Calculated properties

With r²SCAN+U, we obtain for tetragonal Rb2CuOsO6 (space group I4/mmm, tetragonal) a computed electronic band gap of 1.01 eV.
Calculations on orthorhombic NaBC4O8 (space group Cmcm, orthorhombic) with DFT (r2SCAN) yield a B_0 of 23 GPa.